Simulation summary

Sc2TeO6 (P42/mnm), interstitial H, in the growth that favours it most | r²SCAN with HSE06 band edges | formation energy with Fermi level at valence band top (charge +1) -1.63 eV | formation energy with Fermi level at valence band top (charge 0) 1.74 eV | formation energy with Fermi level at valence band top (charge -1) 4.46 eV
ordered Sr0.5Ca1.5Ge (Pmc2_1, orthorhombic), point defect v_{Sr}, in the growth regime where the defect forms most readily | r²SCAN with HSE06 band edges (remark: further charges may be stable) | formation energy with Fermi level at valence band top (charge +2) 2.42 eV | formation energy with Fermi level at valence band top (charge +1) 2.13 eV | formation energy with Fermi level at valence band top (charge -2) 2.29 eV
BeGeAs2 (I-42d, tetragonal), point defect H_{i}, in the growth regime where the defect forms most readily | r²SCAN with HSE06 band edges | formation energy with Fermi level at valence band top (charge +1) 1.47 eV | formation energy with Fermi level at valence band top (charge -1) 3.20 eV
cubic ZnTe, point defect Mo_{i}, in the growth regime where the defect forms most readily | r²SCAN+rVV10 with HSE06 band edges | formation energy with Fermi level at valence band top (charge +3) 2.03 eV | formation energy with Fermi level at valence band top (charge +2) 2.18 eV | formation energy with Fermi level at valence band top (charge +1) 2.87 eV | formation energy with Fermi level at valence band top (charge 0) 4.16 eV | formation energy with Fermi level at valence band top (charge -1) 6.75 eV | formation energy with Fermi level at valence band top (charge -2) 9.38 eV
monoclinic GaTe, point defect v_{Ga}, most favourable growth environment for this defect, position 4i, (x, y, z) = (0.26, 0, 0.7) | r²SCAN+rVV10 with HSE06 band edges | formation energy with Fermi level at valence band top (charge +1) 1.93 eV | formation energy with Fermi level at valence band top (charge -1) 1.70 eV | formation energy with Fermi level at valence band top (charge -2) 2.96 eV | formation energy with Fermi level at valence band top (charge -3) 4.33 eV
Ge(TeO3)2 (P2_1/c, monoclinic), point defect Sb_{Ge}, in the growth regime where the defect forms most readily | r²SCAN with HSE06 band edges | formation energy with Fermi level at valence band top (charge +1) -2.68 eV | formation energy with Fermi level at valence band top (charge 0) 1.71 eV | formation energy with Fermi level at valence band top (charge -1) 5.25 eV
ordered Hf0.75Zr0.25S2 (R-3m, rhombohedral), point defect Zr_{Hf}, in the growth regime where the defect forms most readily | r²SCAN+rVV10 with HSE06 band edges | formation energy with Fermi level at valence band top (charge +2) 0.99 eV | formation energy with Fermi level at valence band top (charge 0) 0.04 eV
CoSbS3 (Pnma), S vacancy, site 4c at 0.28 0.25 0.21, in the growth that favours it most | r²SCAN with HSE06 band edges (remark: further charges may be stable) | formation energy with Fermi level at valence band top (charge 0) 1.23 eV | formation energy with Fermi level at valence band top (charge -1) 2.01 eV
anti-Ruddlesden-Popper Ca4Sb2O (I4/mmm, tetragonal), point defect La_{Ca}, Wyckoff 4e, fractional coordinates (0, 0, 0.17), defect formation energy minimized over allowed chemical potentials | r²SCAN+rVV10 with HSE06 band edges | formation energy with Fermi level at valence band top (charge +1) -1.04 eV | formation energy with Fermi level at valence band top (charge 0) 0.49 eV
stannite CuZn2InS4 (I-42m, tetragonal), point defect Li_{Zn}, in the growth regime where the defect forms most readily | r²SCAN with HSE06 band edges (remark: further charges may be stable) | formation energy with Fermi level at valence band top (charge 0) 0.77 eV | formation energy with Fermi level at valence band top (charge -1) 1.17 eV
zinc-blende InP (F-43m), Hf on In's site, in the growth that favours it most | r²SCAN+rVV10 with HSE06 band edges | formation energy with Fermi level at valence band top (charge +1) 0.87 eV | formation energy with Fermi level at valence band top (charge 0) 2.28 eV
Ca3(BO3)2 (R-3c, rhombohedral), point defect v_{Ca}, in the growth regime where the defect forms most readily | r²SCAN with HSE06 band edges (remark: further charges may be stable) | formation energy with Fermi level at valence band top (charge +2) 3.27 eV | formation energy with Fermi level at valence band top (charge 0) 4.52 eV | formation energy with Fermi level at valence band top (charge -1) 4.68 eV | formation energy with Fermi level at valence band top (charge -2) 6.61 eV
C7H6Cl2N4 (P2_1/c, monoclinic), point defect O_{Cl}, position 4e, fractional coordinates 0.39, 0.1, 0.78, with the crystal's decomposition phases as atomic reservoirs | r²SCAN+rVV10 with HSE06 band edges | formation energy with Fermi level at valence band top (charge 0) 1.80 eV | formation energy with Fermi level at valence band top (charge -1) 3.76 eV
LiTbSe2 (R-3m, rhombohedral), point defect F_{Se}, in the growth regime where the defect forms most readily | r²SCAN with HSE06 band edges (remark: further charges may be stable) | formation energy with Fermi level at valence band top (charge +1) -1.20 eV | formation energy with Fermi level at valence band top (charge 0) 1.09 eV
Mg2HgCdS4 (I-42m, tetragonal), point defect Li_{Mg}, in the growth regime where the defect forms most readily | r²SCAN with HSE06 band edges (remark: further charges may be stable) | formation energy with Fermi level at valence band top (charge +1) 0.53 eV | formation energy with Fermi level at valence band top (charge -1) 1.70 eV
Be2Ge2As3P (C2, monoclinic), point defect v_{As}, at (0, 0.77, 0) on Wyckoff site 2a, growth optimized to form this defect | r²SCAN with HSE06 band edges | formation energy with Fermi level at valence band top (charge +1) 1.60 eV | formation energy with Fermi level at valence band top (charge 0) 2.08 eV | formation energy with Fermi level at valence band top (charge -1) 2.89 eV